Simulation summary

- tetragonal Y₂PdRh intermetallic [P4/mmm]: DFT-PBEsol product of resistivity and electron mean free path in the ab plane 10.99 10⁻¹⁶ Ω m², ρ0λ along c 10.75 10⁻¹⁶ Ω m², ν_VRH 0.356, longitudinal wave velocity of the polycrystalline aggregate 4.398 km s⁻¹, speed of sound (shear waves, polycrystal) 2.078 km s⁻¹, Debye temperature from elastic wave velocities 256.2 K
- rhombohedral lanthanum hafnium arsenide LaHfAs₂ [R3̄m]: r2SCAN+rVV10 product of resistivity and electron mean free path in the ab plane 16.82 10⁻¹⁶ Ω m², ρ0λ along c 18.00 10⁻¹⁶ Ω m²
- hexagonal PdAg intermetallic [P6̄m2]: optB88-vdW product of resistivity and electron mean free path in the ab plane 7.950 10⁻¹⁶ Ω m², ρ0λ along c 13.13 10⁻¹⁶ Ω m², energy per atom referenced to the CuPt-type structure 10.48 meV per atom
- cubic Ta [Im3̄m], uniaxial [001] strain of +2%: DFT-r2SCAN product of resistivity and electron mean free path in the ab plane 4.279 10⁻¹⁶ Ω m², ρ0λ along c 4.546 10⁻¹⁶ Ω m², total energy per atom referenced to zero strain 2.274 meV per atom, uniaxial stress σ (positive in tension) 2.437 GPa